First-principles data

B4NPAs2 (Pmm2) by GFN1-xTB (tight binding) => unit cell volume (Z = 1) 115.6 Å³
strontium copper tungstate (C2/m) by r2SCAN meta-GGA => unit cell volume (Z = 2) 251.9 Å³
LiEuN (P4_2/mmc) by r2SCAN meta-GGA => unit cell volume (Z = 2) 98.64 Å³
MgTiRhIn (F-43m) by LAK => unit cell volume (16 atoms) 276.2 Å³
Mn3(PO4)2 (P21/c) by r2SCAN+U => unit cell volume 321.1 Å³, number of formula units Z 2
BaSrMn4O8 (P-31m) by PET-OMat-S (machine-learned potential) => unit cell volume 220.9 Å³, number of formula units Z 1, volume per atom 15.78 Å³
sulfur(IV) oxide (Aea2) by r2SCAN+rVV10 => unit cell volume 198.1 Å³, number of formula units Z 4, volume per atom 16.51 Å³
Na2ZnSnO4 (P1) by DFT (PBEsol) => unit cell volume 277.1 Å³, number of atoms in the cell 24, volume per atom 11.54 Å³